Computed values

Within PBE, cubic BaSrHfZrO6 (space group F-43m) is found to have a unit cell volume of 588.8 Å³, a number of formula units Z of 4 and a volume per atom of 14.72 Å³.

Within r2SCAN, PbZr2O2 (space group I4/mmm) is found to have a unit-cell volume (10 atoms) of 163.0 Å³.

rhombohedral ordered MgSe0.5S0.5 (space group R3m) was studied in HSE06+D3, where its volume of the conventional unit cell (hexagonal axes, 12 atoms) equals 282.0 Å³.

Within r2SCAN, trigonal MoSi3C4 (space group P3m1) is found to have a cell volume (Z = 1) of 87.75 Å³.

Y2Cu5Ga5 (space group Pmmm) was studied in r2SCAN, where its conventional cell volume (Z = 1) equals 192.0 Å³.

hexagonal Ba2Zn2SiSn (space group P-6m2) was studied in PBEsol, where its conventional cell volume equals 169.5 Å³ and its number of formula units Z equals 1.

D1a WNi4 was studied in PET-OMAD-S (machine-learned potential), where its unit cell volume (Z = 2) equals 112.8 Å³.

rhombohedral Cs3KHf4Te8 (space group R3m) was studied in HISS, where its volume of the unit cell (hexagonal axes) equals 1594 Å³ and its number of formula units Z equals 3.

Within r2SCAN, trigonal CdFeInS4 (space group P3m1) is found to have a unit cell volume of 163.7 Å³ and a number of formula units Z of 1.

tetragonal VZrC2 (space group P4/mmm) was studied in PBE, where its unit cell volume (Z = 1) equals 44.56 Å³.

Within PET-OMat-S (machine-learned potential), Cd2HgZn3Se6 (space group P3m1) is found to have a volume of the unit cell of 321.9 Å³ and a number of atoms in the cell of 12.

elemental silicon-XII was studied in PBE, where its volume of the conventional unit cell (hexagonal axes) equals 438.8 Å³ and its number of atoms in the cell equals 24.

Li2RhScO4 (space group P-3m1) was studied in PBEsol, where its unit-cell volume (Z = 1) equals 95.77 Å³.

rhombohedral Y2PdTe (space group R3m) was studied in LDA, where its conventional cell volume (hexagonal axes, Z = 3) equals 307.4 Å³ and its volume per atom equals 25.62 Å³.

tetragonal CsK2InBr4 (space group I4/mmm) was studied in r2SCAN-L, where its unit cell volume (Z = 2) equals 627.9 Å³ and its volume per atom equals 39.25 Å³.

Within PBEsol, orthorhombic TiTaWAl (space group Pmmm) is found to have a unit cell volume of 64.03 Å³ and a number of formula units Z of 1.